Simulation summary

Compound & Symmetry & Functional & Remark & Result & experiment \\
\hline
Ti$_2$FePdSb$_2$ & #122 & DFT-r2SCAN & - & hull distance 0.0 meV atom⁻¹; cohesive energy 4.45 eV atom⁻¹; theoretical density 7.57 g/cm^3; E$_{form}$ (SOC) -0.579 eV atom⁻¹ & - \\
B20 chromium monosilicide & - & DFT-r2SCAN & - & hull distance 70 meV atom⁻¹; cohesive energy 4.25 eV atom⁻¹; theoretical density 5.39 g/cm^3 & density = 5.42 g/cm³ (cubic) \\
Li$_3$LaNp$_2$S$_6$ & #12 & DFT-r2SCAN & - & hull distance 41 meV atom⁻¹; cohesive energy 4.89 eV atom⁻¹; theoretical density 5.14 g/cm^3; E$_{form}$ (SOC) -1.931 eV atom⁻¹ & - \\
AgMgPdF$_6$ & #15 & DFT-r2SCAN & - & hull distance 66 meV atom⁻¹; cohesive energy 3.72 eV atom⁻¹; theoretical density 4.69 g/cm^3 & - \\
Rb$_3$NdDy$_2$S$_6$ & #12 & r2SCAN+rVV10 & 4f levels left out & hull distance 3 meV atom⁻¹; theoretical density 4.61 g/cm^3 & - \\
Na3Ca2PaO6 & C2/m & DFT-r2SCAN & - & hull distance 0.0 meV atom⁻¹; cohesive energy 5.48 eV atom⁻¹; theoretical density 4.72 g/cm^3; E$_{form}$ (SOC) -2.925 eV atom⁻¹ & - \\
NaAgCl$_4$ & #14 & r2SCAN+rVV10 & - & hull distance 17 meV atom⁻¹; cohesive energy 2.61 eV atom⁻¹; theoretical density 3.13 g/cm^3 & - \\
CsCu$_2$Sc$_3$Te$_6$ & #12 & r2SCAN+rVV10 & - & hull distance 0.0 meV atom⁻¹; cohesive energy 4.21 eV atom⁻¹; theoretical density 5.54 g/cm^3; E$_{form}$ (SOC) -1.142 eV atom⁻¹ & - \\
PbNpBr$_6$ & #12 & r2SCAN+rVV10 & - & hull distance 6 meV atom⁻¹; cohesive energy 3.50 eV atom⁻¹; theoretical density 5.41 g/cm^3; E$_{form}$ (SOC) -1.330 eV atom⁻¹ & - \\
CSO$_3$ClF$_3$ & #14 & r2SCAN+rVV10 & - & hull distance 69 meV atom⁻¹; cohesive energy 4.02 eV atom⁻¹; theoretical density 2.36 g/cm^3 & - \\
PbYGaCl6 & P42nm & r2SCAN+rVV10 & - & hull distance 94 meV atom⁻¹; cohesive energy 3.84 eV atom⁻¹; theoretical density 3.45 g/cm^3; E$_{form}$ (SOC) -1.769 eV atom⁻¹ & - \\
Rb2AuBr2Cl2 & P-1 & r2SCAN+rVV10 & - & hull distance 59 meV atom⁻¹; cohesive energy 2.93 eV atom⁻¹; theoretical density 4.32 g/cm^3; E$_{form}$ (SOC) -1.346 eV atom⁻¹ & - \\